Simulation summary

| Formula | Method | Spin magnetic moment of Y [Bohr magnetons] |
|---|---|---|
| α-Y | RPBE | 0.00 |